formula	space group	method	energy relative to the P42/mnm structure [meV/atom]
carbon diselenide	No. 205	optB88-vdW	-13.33